Formula	Space group	Method	Unit-cell volume (hexagonal axes) [Å³]	Number of formula units Z	Volume per atom [Å³]
Ni₄TiSi₃	R3	AM05	279.7	3	11.66